Computed values

Crystal	Symmetry	System	Functional	Remark	Result
Hf2Ir	Fd-3m	-	r2SCAN	-	Fermi-level density of states g(E$_F$) in the presence of SOC 0.89 per eV per atom; E$_{coh}$ with spin-orbit coupling 6.93 eV atom⁻¹
intermetallic Pt$_5$Ag$_2$Zn	I4/mmm	-	r2SCAN	-	real dielectric function ε$_1$(633 nm) -12; imaginary part of the dielectric constant at a wavelength of 633 nm 25
amorphous silicon tantalum aluminum yttrium oxynitride (Ta/(Si+Ta+Al+Y) = 0.38, Al/(Si+Ta+Al+Y) = 0.17, Y/(Si+Ta+Al+Y) = 0.06, N/(N+O) = 0.17)	-	-	r2SCAN	a learned potential made the glass	formation energy per atom -2.642 eV atom⁻¹
α-quartz SiO$_2$	P3$_2$21	magnesium–hydrogen defect pair (Mg$_{Si}$–H$_{i}$)	HSE06	the host may rearrange around Mg_Si–H_i(+2); the host may rearrange around Mg_Si–H_i(+1)	double donor level (+/2+) above E$_v$ 0.40 eV; double donor level (+/2+) below E$_c$ 7.39 eV
Os$_2$NBr$_8$	C2/m	-	r2SCAN+rVV10	-	energy offset ΔE to the next same-spin valence band 0.02 eV
Ca$_4$AsSe$_2$Cl	I4/mmm	-	TPSS	doubtful	effective mass of electrons 0.41 m_0
HfSTe	F$\bar{4}$3m	-	vdW-DF-cx	-	cell volume per atom 26.8 Å³ per atom
orthorhombic Ca$_2$SnO$_4$(101) on top of cubic Ge(110)	-	-	r2SCAN+rVV10	-	work of separation per unit area 1.16 J m-2; smallest cross-interface atomic separation 1.78 Å; interface dipole -1.74 eV